Be3CaO8 in R-3 was studied in LDA, where its unit cell volume (hexagonal axes, 36 atoms) equals 268.7 Å³.